## Zn₂PCl in I-42d
r2SCAN meta-GGA results
volume of the conventional unit cell: 350.2 Å³
number of atoms in the cell: 16

## Li₃La₃Sb₄ in I-43d
DFT (PBEsol) results
volume of the conventional unit cell (40 atoms): 966.7 Å³

## La3CuN3 in P4/mmm
vdW-DF2 results
unit cell volume (7 atoms): 133.4 Å³

## ThCBr in C2/m
r²SCAN+rVV10 results
cell volume (Z = 4): 282.1 Å³

## GaZr₂Hf in P4/mmm
r2SCAN meta-GGA results
unit cell volume: 81.04 Å³
number of formula units Z: 1

## LaFBr₂ in P6₃/mmc
r²SCAN+D3(BJ) results
unit cell volume (8 atoms): 215.3 Å³
volume per atom: 26.91 Å³

## ZrLuO₃F in Pc
r2SCAN meta-GGA results
volume of the unit cell (12 atoms): 144.5 Å³
volume per atom: 12.04 Å³

## Ir₆Hf₃TiY₂ in Immm
r²SCAN+SOC results
unit cell volume: 424.7 Å³
number of atoms in the cell: 24

## CdAl2Se4 in I-42m
rMS-RPBEl results
unit cell volume (14 atoms): 376.6 Å³
volume per atom: 26.90 Å³

## NbW in P4/nmm
PET-OMAD-S (machine-learned potential) results
volume of the unit cell: 66.24 Å³
number of atoms in the cell: 4
volume per atom: 16.56 Å³

## Mg₂SeTe in P4/mmm
DFT-LDA results
volume of the unit cell: 89.46 Å³
number of formula units Z: 1

## Rb2Tl2HgMn5Te8 in P21212
r²SCAN+rVV10 results
volume of the unit cell: 1157 Å³
number of atoms in the cell: 36
volume per atom: 32.13 Å³